First-principles data

Q: What does r2SCAN meta-GGA give for Ce₂UPu₃N₆ (#12)?
A: The minimum uranium–nitrogen bond distance d_min is 2.32 angstrom, the minimum plutonium–nitrogen bond distance d_min is 2.49 angstrom and the minimum cerium–nitrogen bond distance d_min is 2.51 angstrom.